DFT results

| formula | space group | theory | result |
|---|---|---|---|
| Ag2 Cu1 In1 | I-4m2 | DFT-r2SCAN | bandwidth of hyperbolic dispersion 0.00 eV; mean imaginary dielectric constant ε₂ due to interband transitions at wavelengths of 800 to 2500 nm 9.7 |
| tetragonal Sn (101)/orthorhombic HfSi (001), fit 2 | - | r2SCAN+rVV10 | interfacial work of separation 1.82 J/m2; minimum distance across the interface d_min 2.67 angstrom; contact potential difference Φ(Sn) − Φ(HfSi) 0.635 eV |